Crystal, Symmetry, Theory, Result
orthorhombic Pd5Sn, Cmmm, SevenNet-l3i5 (machine-learned potential), volume of the conventional unit cell 194.2 Å³; number of atoms in the cell 12
orthorhombic GeSe, Pca21, r2SCAN+D4, volume of the conventional unit cell 984.8 Å³; number of formula units Z 20; volume per atom 24.62 Å³